Simulation summary

Within HSE12, a freestanding sheet of hafnium tin selenide Hf₂SnSe₆ (space group P3̄1m) (4-layer) is found to have a CBM depth below vacuum of 5.53 eV. K₂Pt(110) on Cs₂PbCl₆(110) was studied in r²SCAN+rVV10 with HSE06 band edges, where its VBM of K₂Pt relative to Cs₂PbCl₆ equals 2.29 eV and its CBM of K₂Pt relative to Cs₂PbCl₆ equals 1.69 eV. Within PBEsol + SOC, intermetallic La₂Rh₂Au (space group Cmmm) is found to have a T_c (μ* = 0.10) of 4.2 K and a T_c (μ* = 0.16) of 2.4 K. C₁₄H₁₂N₂O₄ (space group P1̄) (at p = 3 GPa) was studied in rVV10 (remark: doubtful), where its CBM effective mass equals 3.96 m_0. ordered ZnSn₀.₅Si₀.₅P₂ (space group I4̄) was studied in PET-OMat-S (machine-learned potential), where its bulk modulus B equals 73 GPa. Within DFT-r2SCAN, Ca₂BN₂ (space group I4/mmm) is found to have a calculated bandgap of 0.00 eV. intermetallic Hf₃Ti₂Sn (space group Cmmm) was studied in DFT-r2SCAN, where its mean Bader effective charge Q_B of Hf equals 0.22 e, its mean Bader effective charge Q_B of Ti equals 0.47 e and its mean Bader effective charge Q_B of Sn equals -1.59 e. BeHg₄Se₃Te₂ (space group Imm2) was studied in DFT-r2SCAN, where its cell volume per atom equals 29.1 Å³/atom.